With WC, we obtain for Ti3Si (Pm-3n) (on the lattice of V3Si) a density of states N(E) averaged over approximately E_F ± 0.2 eV of 1.160 states/eV per atom.
With LDA, we obtain for TaWMo2Se8 (P-6m2) (+1.5% biaxial strain in the (0001) plane) a density of states N(E) averaged over approximately E_F ± 0.4 eV of 0.206 states/eV per atom.
Calculations on U2ScB6C3 (P6/mmm) with r²SCAN yield a centre of gravity of the occupied B 2p states with respect to the Fermi energy of -5.11 eV, a 2p orbital population per C atom (occupied states) of 3.1 and a centre of gravity of the occupied C 2p states with respect to the Fermi energy of -5.26 eV.
With r²SCAN, we obtain for Zr6Os7Ga16 (Fm-3m) a DOS at the Fermi level of 0.41 per eV per atom.